* Ag2 Ba1 Ca1 F2 Te2 in #99: PET-MAD-S 1.6 (machine-learned potential) softest optical mode frequency at q = 0 (negative if unstable) 52.71 1/cm
* H1 I1 K2 in #62: r²SCAN+rVV10 distance to the convex hull 20 meV per atom, cohesive energy E_c 2.39 eV per atom, theoretical density 2.67 g cm⁻³, formation energy E_f calculated with spin–orbit coupling (SOC) -0.974 eV per atom
* C₅H₅O₄Cl in #2: r²SCAN+rVV10 calculated band-gap energy 3.8 eV
* C1 Ge2 Pb1 in #156, on the lattice of SnGe2C: vdW-DF2 electronic DOS in a window of about ±0.2 eV centered on the Fermi energy 0.304 states/eV per atom
* Li1 O4 Si1 Y1 in #14: r²SCAN highest polar longitudinal optical phonon frequency 1036 1/cm
* trigonal GST124: r²SCAN+rVV10 band gap pressure coefficient -149 meV/GPa, calculated derivative of the band gap with respect to ln V 4.81 eV, calculated direct-gap volume deformation potential a_V 6.92 eV, bulk modulus (K) 32.4 GPa
* Al1 Pt2 Si2 in #12: MACE-MPA-0 (machine-learned potential) softest optical mode frequency at q = 0 (negative if unstable) 72.78 1/cm
* TeSe5 in C2: HSE calculated smallest direct gap 1.50 eV, calculated energy gap including spin-orbit interaction 1.32 eV, calculated minimum vertical band gap in the presence of SOC 1.36 eV